Simulation summary

PET-OMAD-S (machine-learned potential) gives VZrTi2N2 (space group Amm2) a lowest optical phonon at the zone centre (negative if imaginary) of 135.5 cm⁻¹.